vdW-DF3-opt2 predicts that rhombohedral NaScTiSnO6 in R3 (remark: doubtful: it includes the strain energy of another functional's geometry) has a mixing energy relative to NaScTi2O6 and NaScSn2O6 in the R3 structure of -1.504 meV/atom.